HSE gives ordered Sr$_{0.5}$Ca$_{0.5}$Ag$_{2}$S$_{2}$ (space group #12) a lowest q = 0 optical phonon frequency ν$_{opt}$ (minus sign if imaginary) of 43.70 cm^-1. HSEsol predicts that CuHfInNi (space group #216) has a lowest q = 0 optical phonon frequency ν$_{opt}$ (minus sign if imaginary) of 135.2 cm^-1. GGA-PBEsol gives C$_{4}$Ca$_{3}$Co (space group #12) (+0.5% equibiaxial strain in (100)) a lowest q = 0 optical phonon frequency ν$_{opt}$ (minus sign if imaginary) of 77.23 cm^-1. HSE gives C38-type manganese aluminum germanide (remark: doubtful) a lowest q = 0 optical phonon frequency ν$_{opt}$ (minus sign if imaginary) of 112.7 cm^-1. EAM (force field) gives MoW$_{2}$ (space group #65) a lowest q = 0 optical phonon frequency ν$_{opt}$ (minus sign if imaginary) of 117.9 cm^-1. PET-OMat-S (machine-learned potential) gives AgCaMgY (space group #216) (+3.6% uniaxial deformation along [110], cell otherwise fixed) a lowest q = 0 optical phonon frequency ν$_{opt}$ (minus sign if imaginary) of 49.11 cm^-1. MACE-MPA-0 (machine-learned potential) gives MgZrCo4 (space group F-43m) a lowest q = 0 optical phonon frequency ν$_{opt}$ (minus sign if imaginary) of 117.1 cm^-1. HSE predicts that PdIn2 (space group I4/mcm) (+1.6% biaxial strain in the (100) plane) has a lowest q = 0 optical phonon frequency ν$_{opt}$ (minus sign if imaginary) of 73.41 cm^-1. PET-OMat-S (machine-learned potential) predicts that Ag$_{3}$MgPd$_{2}$ (space group #191) has a lowest q = 0 optical phonon frequency ν$_{opt}$ (minus sign if imaginary) of -51.04 cm^-1. HSE gives As$_{4}$B$_{3}$In (space group #115) a lowest q = 0 optical phonon frequency ν$_{opt}$ (minus sign if imaginary) of 59.65 cm^-1. Stillinger-Weber (force field) gives Cd$_{4}$S$_{6}$SeZn$_{3}$ (space group #160) (+1% equibiaxial strain in (0001)) a lowest q = 0 optical phonon frequency ν$_{opt}$ (minus sign if imaginary) of 35.42 cm^-1. MACE-MPA-0 (machine-learned potential) predicts that Rh$_{2}$RuTa (space group #123) has a lowest q = 0 optical phonon frequency ν$_{opt}$ (minus sign if imaginary) of 107.0 cm^-1. PET-OMAD-S (machine-learned potential) gives MoP$_{3}$SiTa$_{3}$ (space group #38) a lowest q = 0 optical phonon frequency ν$_{opt}$ (minus sign if imaginary) of 99.43 cm^-1. GGA-PBEsol predicts that BInNiRh$_{2}$ (space group #123) has a lowest q = 0 optical phonon frequency ν$_{opt}$ (minus sign if imaginary) of 109.6 cm^-1. r²SCAN predicts that Hg$_{2}$SSe$_{2}$Zn (space group #36) has a lowest q = 0 optical phonon frequency ν$_{opt}$ (minus sign if imaginary) of 22.94 cm^-1, an orientation-averaged phonon thermal conductivity at 300 K of 0.741 W/(m K) and a direction-averaged lattice contribution to the thermal conductivity at 300 K with every element isotopically pure of 0.744 W/(m K). GGA-PBEsol predicts that tin(IV) oxide (space group #12) has a lowest q = 0 optical phonon frequency ν$_{opt}$ (minus sign if imaginary) of 84.14 cm^-1. GGA-PBEsol gives GeSi$_{2}$ (space group #74) (P = 4 GPa) a lowest q = 0 optical phonon frequency ν$_{opt}$ (minus sign if imaginary) of 91.54 cm^-1, an orientation-averaged phonon thermal conductivity at 300 K of 43.47 W/(m K) and a direction-averaged lattice contribution to the thermal conductivity at 300 K with every element isotopically pure of 48.16 W/(m K). rev-vdW-DF2 gives Rh$_{3}$Sn (space group #221) a lowest q = 0 optical phonon frequency ν$_{opt}$ (minus sign if imaginary) of 121.2 cm^-1. GGA-PBEsol gives MgRh$_{2}$Si (space group #63) a lowest q = 0 optical phonon frequency ν$_{opt}$ (minus sign if imaginary) of 115.9 cm^-1. r²SCAN gives BGa$_{3}$P$_{6}$Sb$_{2}$ (space group #25) a lowest q = 0 optical phonon frequency ν$_{opt}$ (minus sign if imaginary) of -42.62 cm^-1. PBEsol+D3(BJ) predicts that Au$_{2}$CaGe$_{2}$ (space group #139) has a lowest q = 0 optical phonon frequency ν$_{opt}$ (minus sign if imaginary) of 15.03 cm^-1. PET-MAD-S 1.6 (machine-learned potential) predicts that Cd$_{7}$S$_{5}$Te$_{2}$ (space group #160) has a lowest q = 0 optical phonon frequency ν$_{opt}$ (minus sign if imaginary) of 19.26 cm^-1, an orientation-averaged phonon thermal conductivity at 300 K of 3.815 W/(m K), a κ$_{lat}$ ⊥ c at 300 K of 4.178 W/(m K), a lattice thermal conductivity parallel to c (300 K) of 3.089 W/(m K) and a direction-averaged lattice contribution to the thermal conductivity at 300 K with every element isotopically pure of 3.896 W/(m K). DFT-LDA gives AlSeSi (space group #166) a lowest q = 0 optical phonon frequency ν$_{opt}$ (minus sign if imaginary) of 53.90 cm^-1. r²SCAN predicts that chalcopyrite lithium indium ditelluride (space group #122) (+0.8% equibiaxial strain in (110)) has a lowest q = 0 optical phonon frequency ν$_{opt}$ (minus sign if imaginary) of 46.17 cm^-1, a mean electronic dielectric constant ε$_{∞}$ of 6.385 and a directionally averaged long-wavelength refractive index of 2.527.